Calculated properties

Cs2AgCoI6 (space group P-3m1); DFT-r2SCAN; E_form: -1.0 eV per atom